Simulation summary

Q: What does r2SCAN give for Sc2Pd4GaSn (space group R-3m)?
A: The CIE L* is 69, the a* value is 16, the CIE 1976 b* coordinate is 6 and the C* value in CIELAB color space is 18.

Task: estimate the r2SCAN result for Sc3OS (space group Cmcm).
Answer: CIE L* 74, a* value -3, CIE 1976 b* coordinate 12 and C* value in CIELAB color space 12

Q: What does r2SCAN give for Cu6Zn5Si (space group Cmmm)?
A: The CIE L* is 80, the a* value is 2, the CIE 1976 b* coordinate is -1 and the C* value in CIELAB color space is 3.

Q: What does r2SCAN give for Ni6ZrGe6 (space group P6/mmm)?
A: The CIE L* is 78, the a* value is -3, the CIE 1976 b* coordinate is 7 and the C* value in CIELAB color space is 8.

Task: estimate the r2SCAN result for SnNiBa (space group P21/c).
Answer: CIE L* 73, a* value -1, CIE 1976 b* coordinate 5 and C* value in CIELAB color space 5

Task: estimate the r2SCAN result for Mo4W5V4 (space group C2/m).
Answer: CIE L* 80, a* value 2, CIE 1976 b* coordinate 0.00 and C* value in CIELAB color space 2

Task: estimate the r2SCAN result for PdPt6Zn (space group P4/mmm).
Answer: CIE L* 88, a* value 1, CIE 1976 b* coordinate 6 and C* value in CIELAB color space 6